{"compound": "Rh3Sb", "space_group": "Pm-3m", "method": "r2SCAN meta-GGA", "elastic shear modulus [GPa]": 113, "Young's modulus [GPa]": 291, "transverse contraction ratio": 0.29, "ρ [g cm⁻³]": 11.8, "hydrostatic bulk modulus [GPa]": 227, "universal anisotropy": 0.13}